{"compound": "Sc4Pt2AuAg", "space_group": "R-3m", "system": "neutral Pt vacancy, 32-atom cell, from the pure elements", "method": "DFT (LDA)", "remark": "doubtful: it includes the strain energy of another functional's geometry", "defect formation enthalpy ΔHf [eV]": 3.37}
{"compound": "Ta4MoSSe9", "space_group": "R3m", "system": "neutral S antisite on the Se site (S(Se)) (site 2 of 9), 45-atom cell, chemical potentials of the pure elements", "method": "PET-OMat-S (machine-learned potential)", "remark": "doubtful: it includes the strain energy of another functional's geometry", "defect formation enthalpy ΔHf [eV]": -0.44}
{"compound": "CoNi7", "space_group": "P-6m2", "system": "neutral Co antisite on the Ni site (Co(Ni)) (site 3 of 3), 24-atom host supercell, Ni-rich regime", "method": "MACE-MPA-0 (machine-learned potential)", "defect formation enthalpy ΔHf [eV]": -0.17}
{"compound": "In2S2Se", "system": "neutral vacancy on the Se sublattice (V(Se)) in a sheet, 35-atom cell, chemical potentials of the pure elements", "method": "DFT (LDA)", "defect formation enthalpy ΔHf [eV]": 1.40}
{"compound": "C17H15CdNO6", "space_group": "C2/c", "system": "neutral vacancy on the C sublattice (V(C)), at (0.12, 0.21, 0.29), Wyckoff 8f, μ_C at the C-rich limit", "method": "r2SCAN+rVV10", "defect formation enthalpy ΔHf [eV]": 0.56}
{"compound": "chalcopyrite In0.5Ga0.5P", "system": "neutral vacancy on the Ga sublattice (V(Ga)), at the Ga-rich extreme", "method": "DFT-r2SCAN", "remark": "ends as P on Ga's site beside a vacancy of P", "defect formation enthalpy ΔHf [eV]": 4.13}
{"compound": "FeCoNiGa", "space_group": "I-4m2", "system": "neutral Ni antisite on the Ga site (Ni(Ga)), 32-atom cell, chemical potentials of the pure elements", "method": "DFT-PBEsol", "defect formation enthalpy ΔHf [eV]": 0.77}
{"compound": "SrAg6As2", "space_group": "P4/mmm", "system": "neutral Sr-on-Ag antisite (site 3 of 3), 36-atom cell, from the pure elements", "method": "DFT-HSE06", "remark": "doubtful: it includes the strain energy of another functional's geometry", "defect formation enthalpy ΔHf [eV]": -0.35}
{"compound": "MgScGa", "space_group": "P31m", "system": "neutral vacancy on the Sc sublattice (V(Sc)), 27-atom cell, chemical potentials of the pure elements", "method": "DFT-r2SCAN", "defect formation enthalpy ΔHf [eV]": 2.83}
{"compound": "Ba2TlNbO6", "space_group": "R-3", "system": "neutral O vacancy, 30-atom cell, from the pure elements", "method": "r2SCAN+D3(BJ)", "defect formation enthalpy ΔHf [eV]": 2.54}
{"compound": "ordered LaTa0.5Nb0.5O4", "space_group": "C2", "system": "neutral Ta self-interstitial (Ta(i)), 24-atom cell, chemical potentials of the pure elements", "method": "DFT-PBEsol", "defect formation enthalpy ΔHf [eV]": 3.66}
{"compound": "Ti2Ni9Zn", "space_group": "P4/mmm", "system": "neutral vacancy on the Ni sublattice (V(Ni)) (site 2 of 4), 48-atom cell, chemical potentials of the pure elements", "method": "DFT-r2SCAN", "defect formation enthalpy ΔHf [eV]": 2.02}
{"compound": "Mg2TiIr5B2", "space_group": "P4/mbm", "system": "neutral Ti vacancy, Ti-rich", "method": "DFT-r2SCAN", "defect formation enthalpy ΔHf [eV]": 4.21}
{"compound": "LaZr2Ga2", "space_group": "I4/mmm", "system": "neutral La self-interstitial (La(i)), 25-atom cell, chemical potentials of the pure elements", "method": "WC", "remark": "doubtful: it includes the strain energy of another functional's geometry", "defect formation enthalpy ΔHf [eV]": 2.63}
{"compound": "PbTiO4", "space_group": "I4_1md", "system": "neutral vacancy on the Ti sublattice (V(Ti)), at the Ti-rich extreme", "method": "r2SCAN+rVV10", "defect formation enthalpy ΔHf [eV]": 13.93}
{"compound": "Ni5Cu7", "space_group": "Pmm2", "system": "neutral Ni vacancy (site 4 of 5), 48-atom cell, Ni-rich", "method": "r2SCAN+rVV10", "remark": "doubtful: it includes the strain energy of another functional's geometry", "defect formation enthalpy ΔHf [eV]": 1.66}
{"compound": "Fe4Al3B2", "space_group": "P4/mmm", "system": "neutral B vacancy, B-rich", "method": "DFT-r2SCAN", "defect formation enthalpy ΔHf [eV]": 1.89}
{"compound": "YCu2Ge2", "space_group": "I4/mmm", "system": "neutral vacancy on the Ge sublattice (V(Ge)), at the Ge-rich extreme", "method": "DFT-r2SCAN", "defect formation enthalpy ΔHf [eV]": 1.83}
{"compound": "La2ScPt3Si4", "space_group": "P-4m2", "system": "neutral Sc-on-Pt antisite (5-fold site), 30-atom cell, from the pure elements", "method": "PET-OMat-S (machine-learned potential)", "defect formation enthalpy ΔHf [eV]": 2.86}
{"compound": "Ta3Mo", "space_group": "I4/mmm", "system": "neutral vacancy on the Ta sublattice (V(Ta)) (site 2 of 3), 32-atom host supercell, Mo-rich regime", "method": "TM", "remark": "doubtful: it includes the strain energy of another functional's geometry", "defect formation enthalpy ΔHf [eV]": 4.08}
{"compound": "Ag3PO4", "space_group": "P-43n", "system": "neutral O vacancy, O-rich", "method": "DFT-HSE06", "defect formation enthalpy ΔHf [eV]": 3.24}
{"compound": "Y2Sc4Ge3O2", "space_group": "I4/mmm", "system": "neutral interstitial H (H(i)), 33-atom cell, chemical potentials of the pure elements", "method": "DFT-PBEsol", "defect formation enthalpy ΔHf [eV]": -0.56}
{"compound": "Hf3V2Se9Te", "space_group": "P3m1", "system": "neutral Te-on-V antisite (next to 3 Se and 3 Te), 45-atom cell, from the pure elements", "method": "rVV10", "defect formation enthalpy ΔHf [eV]": 2.24}
{"compound": "Ba2B10O17", "space_group": "P-1", "system": "neutral Ba vacancy, site 2i at 0.23 0.48 0.21, Ba-rich", "method": "DFT-r2SCAN", "defect formation enthalpy ΔHf [eV]": 11.65}